{"compound": "BaCu₄SnP₂", "space_group": "P4/mmm, no. 123", "system": "Sn-119 Mossbauer data", "method": "r2SCAN", "isomer shift against CaSnO3 or SnO2 (Sn) [mm/s]": 2.03, "quadrupole splitting (Sn) [mm/s]": 0.35, "field gradient Vzz (Sn) [×10²¹ V/m²]": -4.25, "field gradient's asymmetry (Sn)": 0.00}
{"compound": "magnesium pyrosulfate (MgS₂O₇)", "space_group": "P1̄, no. 2", "system": "evaluated at temperature T = 300 K", "method": "r2SCAN", "frequency below which heat is carried in 100 nm grains (50%) [cm-1]": 72}
{"compound": "ZnSe₀.₇₅Te₀.₂₅/Si₀.₀₉₃₇₅Ge₀.₉₀₆₂₅ heterojunction, (110) orientation, at the in-plane lattice constant of Ge", "method": "HSE06 with spin–orbit coupling", "hole barrier from the first layer into the second [eV]": -1.067, "computed first layer's gap [eV]": 1.953, "computed second layer's gap [eV]": 0.749}
{"compound": "LaGaTe₂", "space_group": "P2₁/m, no. 11", "system": "O on the Te site, Wyckoff position 2e at (0.7, 0.25, 0.42)", "method": "r2SCAN+rVV10 with HSE06 band edges", "remark": "further charges may be stable", "transition level above valence band (0/-2) [eV]": 1.17, "transition level below conduction band (0/-2) [eV]": 0.35, "transition level above valence band (-2/-3) [eV]": 1.45, "transition level below conduction band (-2/-3) [eV]": 0.07, "transition level above valence band (-3/-4) [eV]": 1.52, "transition level below conduction band (-3/-4) [eV]": 0.00}
{"compound": "KNaPb₂Cl₆", "space_group": "R3, no. 146", "method": "r2SCAN+rVV10", "nearest neighbours (Na–Cl) [Å]": 2.79, "nearest neighbours (Pb–Cl) [Å]": 2.87, "nearest neighbours (K–Cl) [Å]": 3.01}
{"compound": "CuCo₄GaS₈", "space_group": "F4̄3m, no. 216", "method": "GW (G₀W₀@r2SCAN)", "computed band gap [eV]": 1.16}
{"compound": "cubic BaTiO3", "space_group": "Pm-3m", "observed": "BaTiO3 (α): formation enthalpy -1651.8 kJ/mol, or -3.424 eV/atom (298 K)", "method": "RPA@r2SCAN", "energy of formation [eV/atom]": -3.36}
{"compound": "RbZnIBr₂", "space_group": "P2₁/m, no. 11", "method": "r2SCAN+rVV10", "mean Bader charge (Rb) [e]": 0.86, "mean Bader charge (Zn) [e]": 0.95, "mean Bader charge (I) [e]": -0.57, "mean Bader charge (Br) [e]": -0.62}
{"compound": "La₂NiInO₆", "space_group": "Pc, no. 7", "method": "r2SCAN+U", "remark": "the magnetic order is undecided", "net moment [μB/atom]": 0.10}
{"compound": "CuMn₂CrO₆", "space_group": "P1, no. 1", "method": "r2SCAN+U", "mean Bader basin volume (Cu) [Å³]": 9.1, "mean Bader basin volume (Mn) [Å³]": 7.4, "mean Bader basin volume (Cr) [Å³]": 7.5, "mean Bader basin volume (O) [Å³]": 11.2}
{"compound": "magnesium tin nitride (MgSnN₂)", "space_group": "Pna2₁, no. 33", "method": "r2SCAN shifted to the HSE06 gap", "refractive index at long wavelengths": 2.27, "electronic permittivity": 5.15, "refractive index at 589 nm": 2.44, "birefringence at long wavelengths": 0.038, "birefringence at 589 nm": 0.080, "onset of direct absorption at 1 per μm [eV]": 2.34}
{"compound": "Ti5P3", "space_group": "P63/mcm", "system": "neutral Ti-on-P antisite, 32-atom cell", "method": "r2SCAN", "mean outward shift of the defect site's first shell of neighbours [Å]": 0.007, "largest shift of a host atom [Å]": 0.249}
{"compound": "NbCoSi", "space_group": "Pnma, no. 62", "method": "r2SCAN", "states at the Fermi level per eV per atom of its element (Nb 4d)": 0.29, "states at the Fermi level per eV per atom of its element (Co 3d)": 0.40, "states at the Fermi level per eV per atom of its element (Si 3p)": 0.038}
{"compound": "Al2PAs", "space_group": "Pmn21", "system": "+2.4% uniaxial strain along [010]", "method": "PBEsol", "longest distance from As to its first shell of neighbours [Å]": 2.476, "mean transverse strain [%]": -0.603}
{"compound": "CsRbLiSb", "space_group": "P2₁/m, no. 11", "method": "rMGGAC", "remark": "doubtful", "hole mass (harmonic mean over directions) [m_e]": 2.749}
{"compound": "Y₄Ru₂Pd", "space_group": "R3̄m, no. 166", "method": "r2SCAN", "mean Bader charge (Y) [e]": 1.46, "mean Bader charge (Ru) [e]": -2.24, "mean Bader charge (Pd) [e]": -1.38}
{"compound": "LaAgCdF₆", "space_group": "P4₂nm, no. 102", "method": "r2SCAN shifted to the HSE06 gap", "refractive index at 589 nm (across c)": 1.53, "refractive index at 589 nm (along c)": 1.55}
{"compound": "lead sesquioxide (Pb₂O₃)", "space_group": "R3̄, no. 148", "system": "H interstitial defect, host decomposition products as atomic reservoirs", "method": "r2SCAN+rVV10 with HSE06 band edges", "remark": "further charges may be stable", "formation energy with Fermi level in mid gap [eV]": 0.68}
{"compound": "Sc₈CuRuRh₂", "space_group": "I4/mmm, no. 139", "method": "r2SCAN+SOC", "energy of formation [eV/atom]": -0.50}
{"compound": "In₂Ga₂Al₃As₇", "space_group": "R3m, no. 160", "method": "PBEsol", "energy of formation [eV/atom]": -0.31}
{"compound": "Hf₃Ga₃Al", "space_group": "Cmcm, no. 63", "method": "r2SCAN", "colour CIELAB (L*)": 74, "colour CIELAB (a*)": 2, "colour CIELAB (b*)": 4, "colour CIELAB (C*)": 4}
{"compound": "Nb₂VMn₃", "space_group": "P6₃/mmc, no. 194", "method": "r2SCAN", "elastic constant (C11) [GPa]": 247, "elastic constant (C12) [GPa]": 57.3, "elastic constant (C13) [GPa]": 93.6, "elastic constant (C33) [GPa]": 221, "elastic constant (C44) [GPa]": 80.0}
{"compound": "BaCo(SeO₃)₂", "space_group": "Pnma, no. 62", "system": "(101) facet, outermost layer Co, subsurface O, 2 O and Se, from the bulk band edges", "method": "r2SCAN+U", "surface ionization energy [eV]": 6.28}
{"compound": "Ba2Sc3Sn4", "space_group": "P21/c", "method": "r2SCAN", "energy of formation [eV/atom]": -0.71}
{"compound": "amorphous Al38La37Si25 oxide", "method": "r2SCAN+rVV10", "remark": "a learned potential made the glass", "density [g/cm³]": 4.416, "Young's modulus [GPa]": 94.004, "mean coordination of the cations": 5.312, "mean bond length [Å]": 2.125, "formation energy [eV/atom]": -3.400}
{"compound": "BaInAl", "space_group": "I4/mmm, no. 139", "method": "HSE06", "lowest optical phonon at the zone centre (negative if imaginary) [cm⁻¹]": 48.48}
{"compound": "Ta₃W", "space_group": "P4/mmm, no. 123", "system": "Hf on the W site, site fraction 1/8", "method": "HSE06", "substitution energy [eV]": 0.54}
{"compound": "LuGeNO₂", "space_group": "Imma, no. 74", "method": "mBJ", "computed band gap [eV]": 2.80}
{"compound": "ZrNiSi", "space_group": "Pnma, no. 62", "system": "(100) facet, outermost layer half a layer of Zr, subsurface half a layer of Zr and Ni", "method": "r2SCAN", "outer atoms move out from slab middle (Zr) [Å]": -0.20}
{"compound": "BaW₂O₄(PO₄)₂", "space_group": "P2₁/c, no. 14", "method": "r2SCAN", "elastic constant (C11) [GPa]": 255, "elastic constant (C12) [GPa]": 27.3, "elastic constant (C13) [GPa]": 34.1, "elastic constant (C22) [GPa]": 89.3, "elastic constant (C23) [GPa]": 41.6, "elastic constant (C33) [GPa]": 105}
{"compound": "trirutile-type lithium hexafluorogermanate", "system": "antisite Ge on the Li sublattice, under the most favorable growth conditions for the defect", "method": "r2SCAN with HSE06 band edges", "remark": "further charges may be stable", "formation energy with Fermi level in mid gap [eV]": 0.80}
{"compound": "CsAmS₄", "space_group": "P4/nbm, no. 125", "method": "r2SCAN+rVV10", "volume [Å³/atom]": 25.9}